First-principles data

Formula	Space group	System	Functional	Result
tetragonal TlInSe2	I4/mcm	-	a fit to the RPA's screening (on r2SCAN's bands)	inverse range of the screening 1.19 Å⁻¹
AuY6Se5	C2/m, #12	-	r2SCAN	absorption of a small sphere in water (400 to 700 nm) 31 μm²/μm³; absorption of a small sphere in water (700 to 1350 nm) 8.2 μm²/μm³
MnCr2Mo3B4(010)	Amm2, #38	top layer a half layer of Cr, then Mo	r2SCAN	work function 4.25 eV
La4GeBi	P2_1/m, #11	-	r2SCAN	nearest neighbours (La–Ge) 3.06 Å; nearest neighbours (La–Bi) 3.37 Å
Al5NiSc3	P-62m, #189	-	r2SCAN	unscreened plasma energy of free electrons 3.21 eV; least unscreened plasma energy over polarisations 2.87 eV; lowest plasmon 14.89 eV; plasmonic quality −ε1/ε2 at 633 nm 0.07; sunlight absorbed by an opaque piece 44 %; daylight through a 10 nm film 23 %
CoMoSi	P-62m, #189	at the lattice parameters of TiCoSi	PBEsol	computed band gap 0.00 eV
GaIn11Ba	C2/m, #12	-	r2SCAN	field gradient Vzz (Ba) 3.85 ×10²¹ V/m²; field gradient's asymmetry (Ba) 0.35; quadrupole coupling size (Ba) 21.9 MHz; highest NQR line (Ba) 11.2 MHz; field gradient Vzz (Ga) 3.14 ×10²¹ V/m²; field gradient's asymmetry (Ga) 0.12
AlPS4	C2/m	-	r2SCAN+rVV10	energy above hull 7 meV/atom; cohesive energy 3.95 eV/atom; density 2.53 g/cm³